Crystal	Space group	Case	Theory	Remark	Result
LaSi2TaO8	I-4m2, tetragonal	neutral V_La, 48-atom cell	r²SCAN	-	M_tot per cell 3 μB; largest on-site spin moment 0.234 μB
AgAlO2	P63/mmc	Cd substituting for Al, 1 in 8	LDA	-	M_tot per cell 0.997 μB; largest on-site spin moment 0.121 μB
HfZrS4	C2/m, monoclinic	Bi_Zr, 25% Bi	LDA	doubtful	M_tot per cell 0.183 μB; largest on-site spin moment 0.017 μB
rhombohedral GeTe	-	neutral Te_Ge, under +1.6% of biaxial strain in the (0001) plane, 32-atom cell	PBE	-	M_tot per cell 0.047 μB; largest on-site spin moment 0.008 μB
Ge3Si3N8	R3, rhombohedral	neutral V_Ge, 28-atom cell	PBE	-	M_tot per cell 4 μB; largest on-site spin moment 0.507 μB
KLaFeTaO6	P4mm, tetragonal	neutral V_O (site 4 of 4), 30-atom cell	HSE06	not the ground state	M_tot per cell 11.23 μB; largest on-site spin moment 3.807 μB
LuSi2TaO8	I-4, tetragonal	neutral V_Si (site 1 of 2), 24-atom cell	PBE	-	M_tot per cell 4 μB; largest on-site spin moment 0.603 μB
GaAlP2	Pmn21, orthorhombic	neutral V_Ga, 32-atom cell	PBEsol	doubtful: the moment doesn't fit the electron count, so bands are partly filled on this k-mesh	M_tot per cell 1.869 μB; largest on-site spin moment 0.147 μB
BaSrSbVO6	F-43m, cubic	Rb_Sr, 1 in 4	PBE	-	M_tot per cell 7.003 μB; largest on-site spin moment 1.582 μB
Tl3Cl2I	P-6m2	neutral I vacancy, 24-atom cell	PBE	doubtful	M_tot per cell 0.111 μB; largest on-site spin moment 0.004 μB
ZrNbCN	P4/mmm, tetragonal	vanadium substituting for Zr, 25% V	PBE	doubtful	M_tot per cell 0.414 μB; largest on-site spin moment 0.309 μB
HfGeO4	I41/a, tetragonal	neutral V_Ge, 24-atom cell	PBE	doubtful	M_tot per cell 4 μB